{"formula": "MoB-type WB", "xc": "PBEsol", "volume of the unit cell [Å³]": 164.2, "number of formula units Z": 8}
{"formula": "Au2 Cd1 Th2", "sg": "P4/mbm", "xc": "r²SCAN", "unit-cell volume (10 atoms) [Å³]": 255.4}
{"formula": "R-phase Mg23Al30", "xc": "r²SCAN", "volume of the conventional unit cell (hexagonal axes) [Å³]": 2997, "number of atoms in the cell": 159}
{"formula": "Pd1 Sr2 Zn7", "sg": "P-4m2", "xc": "r²SCAN", "unit-cell volume (10 atoms) [Å³]": 199.4, "volume per atom [Å³]": 19.94}
{"formula": "Al2 Mg3 P4", "sg": "C2/c", "xc": "PBEsol", "unit cell volume (Z = 4) [Å³]": 705.2}
{"formula": "Ca1 Co1 Mg1 S4 Sn1", "sg": "P21/m", "xc": "r²SCAN", "volume of the conventional unit cell [Å³]": 361.4, "number of atoms in the cell": 16}
{"formula": "O3 Ti1 Zr2", "sg": "P-6", "xc": "r²SCAN", "unit-cell volume [Å³]": 71.76, "number of formula units Z": 1}
{"formula": "Cd1 Mg5 O6", "sg": "Cm", "xc": "PBEsol", "conventional cell volume [Å³]": 283.5, "number of atoms in the cell": 24}